DFT results

Calculations on BiNi$_{2}$SbAs$_{2}$ (space group P2$_{1}$) with PET-OMat-S (machine-learned potential) yield a bulk modulus of 92 GPa.
With r2SCAN+rVV10, we obtain for paired Cu-on-Hg and Hg-on-Cu antisites in SnHgCu$_{2}$Te$_{4}$ (space group I$\bar{4}$2m) (charge: 0) an energy to exchange two nearby atoms of 0.17 eV.
Calculations on MgLa$_{2}$N$_{2}$Cl$_{2}$ (space group I4/mmm) with r²SCAN yield an electron density of states mass of 1.1 m_e, an effective density of conduction states at 300 K of 2.9e+19 per cm³, a distance to the next conduction band of 0.22 eV, a hole mass of 1.0 m_e, a hole density of states mass of 2.4 m_e and an effective density of valence states at 300 K of 9.2e+19 per cm³.
With r²SCAN, we obtain for Cr$_{5}$C$_{2}$ (space group C2/c) an energy of formation of 0.09 eV per atom.
With r²SCAN, we obtain for PuFrO$_{4}$ (space group P4/mmm) a net moment of 0.00 μB per atom.
With r2SCAN+SOC, we obtain for IrO2 (space group P42/mnm) a density of states within about 0.2 eV of the Fermi level of 0.455 states/eV per atom.
With r2SCAN and HSE06, we obtain for KO3 (space group I4/mcm) an electronic permittivity of 2.24, an ionic permittivity of 2.47, a refractive index of 1.50, a birefringence of 0.198, a reflectance below the gap of 0.039 and an electronic polarisability of 4.57 Å³ per formula unit.
With r²SCAN, we obtain for W$_{2}$Ag$_{2}$O$_{7}$ (space group P$\bar{1}$) an electronic permittivity by r2SCAN of 5.22.